First-principles data

Task: estimate the r²SCAN result for SrNi6Ga4 in P-6m2.
Answer: absorption of a small sphere in water (400 to 700 nm) 21 μm²/μm³ and absorption of a small sphere in water (700 to 1350 nm) 5.0 μm²/μm³

Q: What does r²SCAN give for CrNi3Sb4 in P-3m1, no. 164?
A: The absorption of a small sphere in water (400 to 700 nm) is 17 μm²/μm³ and the absorption of a small sphere in water (700 to 1350 nm) is 5.8 μm²/μm³.

Q: What does r²SCAN give for Co3CuSc4 in P4/mmm, no. 123?
A: The absorption of a small sphere in water (400 to 700 nm) is 14 μm²/μm³ and the absorption of a small sphere in water (700 to 1350 nm) is 8.2 μm²/μm³.

Task: estimate the r²SCAN result for GeNi5P in P4/mmm, no. 123.
Answer: absorption of a small sphere in water (400 to 700 nm) 20 μm²/μm³ and absorption of a small sphere in water (700 to 1350 nm) 3.8 μm²/μm³